First-principles data

r2SCAN meta-GGA gives cobalt triantimonide skutterudite (CoSb3) a heat capacity C_v at 50 K of 29.6 J/(mol K), a heat capacity C_v at 100 K of 64.8 J/(mol K), a heat capacity C_v at 200 K of 88.4 J/(mol K), a heat capacity C_v at 298 K of 94.4 J/(mol K), a heat capacity C_v at 600 K of 98.4 J/(mol K) and a heat capacity C_v at 1000 K of 99.2 J/(mol K).

r2SCAN meta-GGA gives PdSbTe (P213) a heat capacity C_v at 50 K of 32.1 J/(mol K), a heat capacity C_v at 100 K of 57.9 J/(mol K), a heat capacity C_v at 200 K of 69.9 J/(mol K), a heat capacity C_v at 298 K of 72.6 J/(mol K), a heat capacity C_v at 600 K of 74.4 J/(mol K) and a heat capacity C_v at 1000 K of 74.7 J/(mol K).